DFT results

Calculations on Fe<sub>4</sub>Li<sub>2</sub>O<sub>3</sub>F<sub>8</sub> (space group P-1, no. 2) with HSE06 yield a calculated band-gap energy of 3.7 eV.
With r2SCAN, we obtain for Zn<sub>2</sub>Mg (space group I4<sub>1</sub>/amd, no. 141) a calculated band-gap energy of 0.0 eV. Experiment gives Zn2Mg (phase not stated) a band gap of 0 eV (metallic, no gap).